Simulation summary

BaGa2Se4 [I422, tetragonal] by DFT-PBE → volume of the unit cell 419.0 Å³, number of formula units Z 2
TbGd4Ag2Sb [I4/mcm, tetragonal] by PBE+U → cell volume 889.9 Å³, number of formula units Z 4
Hf5AlC2 [P-6m2, hexagonal] by DFT-PBEsol → unit cell volume (8 atoms) 135.2 Å³
Ni by r2SCAN+rVV10 → unit-cell volume 41.74 Å³, number of atoms in the cell 4, volume per atom 10.43 Å³
Al3Fe [Pm-3m] by DFT (r2SCAN) (remark: doubtful) → unit cell volume (4 atoms) 53.27 Å³
Ba3Sr [I4/mmm, tetragonal] by DFT (LDA) → unit-cell volume 421.8 Å³, number of formula units Z 2, volume per atom 52.73 Å³
Li2CaAsP [Cm, monoclinic] by DFT (r2SCAN) → cell volume V 541.1 Å³, number of formula units Z 6
Mg2SiO4 [Fd-3m] by PBE+D3(BJ) → unit cell volume (Z = 8) 527.3 Å³
LiNbO3-type ZnGeO3 [R3c] by MACE-MPA-0 (machine-learned potential) → conventional cell volume (hexagonal axes) 298.3 Å³, number of formula units Z 6, volume per atom 9.942 Å³
η-AuSn4 [Ccce, orthorhombic] by SevenNet-0 (machine-learned potential) → unit-cell volume 529.8 Å³, number of formula units Z 4
SnZnO2 [P4mm, tetragonal] by PBE+D3(BJ) → conventional cell volume 67.06 Å³, number of atoms in the cell 4
Cd4LaLi [Pmma, orthorhombic] by DFT-PBEsol → cell volume 266.4 Å³, number of atoms in the cell 12
AlTe [R-3m, rhombohedral] by DFT (LDA) → volume of the conventional unit cell (hexagonal axes, 12 atoms) 361.2 Å³
Sc2CdO4 [R3m, rhombohedral] by DFT-PBEsol → conventional cell volume (hexagonal axes, Z = 3) 275.3 Å³
NbNiSn [F-43m, cubic] by DFT-PBEsol → volume of the conventional unit cell (Z = 4) 208.9 Å³
Ti2InSi [P4/mmm] by MS1 → conventional cell volume 66.73 Å³, number of formula units Z 1, volume per atom 16.68 Å³
Mg2Pd2In [P4/mbm, tetragonal] by DFT (r2SCAN) → cell volume (Z = 2) 179.1 Å³
GaP [R-3m] by revPBE → unit-cell volume (hexagonal axes) 258.0 Å³, number of atoms in the cell 12
BaSbO3 [R-3, rhombohedral] by BEEF-vdW → unit cell volume (hexagonal axes, 30 atoms) 472.6 Å³
CrFe12Ge3 [Pm-3m, cubic] by DFT (r2SCAN) → cell volume V (Z = 1) 190.6 Å³, volume per atom 11.91 Å³
Na2InGaTe4 [I-4, tetragonal] by PET-OMAD-S (machine-learned potential) → unit cell volume 564.1 Å³, number of formula units Z 2, volume per atom 35.26 Å³
LiNO2 [Imm2] by revPBE0 → cell volume V (Z = 2) 86.73 Å³
FeCr3N8 [P-6m2, hexagonal] by DFT (r2SCAN) → unit cell volume (12 atoms) 95.40 Å³
W2Mo2SSe7 [P3m1, trigonal] by rVV10 → unit cell volume 251.8 Å³, number of formula units Z 1, volume per atom 20.99 Å³
Pd [I4/mmm] by DFT (r2SCAN) → conventional cell volume (2 atoms) 30.21 Å³
SrMg2P2 [P-3m1] by DFT (r2SCAN) → volume of the unit cell 116.2 Å³, number of formula units Z 1
CdI2-type TiTe2 by PBE+D3(BJ) → unit cell volume (3 atoms) 75.37 Å³
La4IrIn [C2/c] by DFT (r2SCAN) → conventional cell volume (Z = 4) 757.9 Å³
NaLaZr2O6 [I-42m, tetragonal] by DFT-PBEsol → cell volume (Z = 2) 266.4 Å³
ZrAgAl [P-6m2, hexagonal] by DFT-PBEsol → unit cell volume (3 atoms) 54.56 Å³
Ru8Ge [I4/mmm, tetragonal] by DFT (r2SCAN) → cell volume (Z = 2) 247.6 Å³, volume per atom 13.76 Å³
Ca3Mn2Si4O14 [C2/c, monoclinic] by r2SCAN+U → unit-cell volume (92 atoms) 1088 Å³, volume per atom 11.83 Å³